{"formula": "monoclinic Am3 Ce1 Cr4 O12", "sg": "#6", "xc": "r2SCAN+U", "unit cell volume [Å³]": 229.8, "number of atoms in the cell": 20}
{"formula": "orthorhombic Ga1 In1 La2 Te5", "sg": "#36", "xc": "r2SCAN+rVV10", "unit cell volume [Å³]": 1144, "number of formula units Z": 4}
{"formula": "orthorhombic Au1 Ni1 Y1", "sg": "#74", "xc": "r2SCAN+rVV10", "unit cell volume [Å³]": 212.7, "number of atoms in the cell": 12}
{"formula": "NiPt", "sg": "R-3m", "xc": "PBEsol", "unit cell volume (hexagonal axes, 6 atoms) [Å³]": 78.01}
{"formula": "L10 VIr", "sg": "P4/mmm", "xc": "HSE06", "unit cell volume [Å³]": 26.87, "number of formula units Z": 1}
{"formula": "orthorhombic O45 Sr17 Ti14", "sg": "#38", "xc": "r2SCAN+U", "unit cell volume (152 atoms) [Å³]": 1970, "volume per atom [Å³]": 12.96}
{"formula": "rhombohedral Ge1 Se1 Sn1 Te1", "sg": "#160", "xc": "PET-OMAD-S (machine-learned potential)", "unit cell volume (hexagonal axes) [Å³]": 316.1, "number of atoms in the cell": 12}
{"formula": "Ti2TaSe6", "sg": "P-31m", "xc": "r2SCAN+rVV10", "unit cell volume [Å³]": 199.2, "number of formula units Z": 1}
{"formula": "garnet Li3Y3Te2O12", "xc": "HSE06", "unit cell volume [Å³]": 1843, "number of formula units Z": 8, "volume per atom [Å³]": 11.52}
{"formula": "ScSb", "sg": "P63/mmc", "xc": "N12", "unit cell volume (Z = 2) [Å³]": 97.34}
{"formula": "orthorhombic Cd1 Cs1 Lu1 Te3", "sg": "#63", "xc": "r2SCAN+rVV10", "unit cell volume [Å³]": 870.7, "number of atoms in the cell": 24, "volume per atom [Å³]": 36.28}
{"formula": "CsBaTaO4", "sg": "Pnma", "xc": "HSEsol", "unit cell volume (Z = 4) [Å³]": 544.9}
{"formula": "MnFePtCo", "sg": "P4mm", "xc": "PBEsol", "unit cell volume (4 atoms) [Å³]": 50.71}
{"formula": "SnCuS2", "sg": "Pmna", "xc": "r2SCAN+SOC", "unit cell volume [Å³]": 160.4, "number of formula units Z": 2}
{"formula": "tetragonal Al4 As4 Ga1 Sb1", "sg": "#119", "xc": "PET-OMat-S (machine-learned potential)", "unit cell volume [Å³]": 497.3, "number of formula units Z": 2}
{"formula": "ZrTiNSe", "sg": "P-6m2", "xc": "PBEsol", "unit cell volume [Å³]": 112.9, "number of atoms in the cell": 8, "volume per atom [Å³]": 14.12}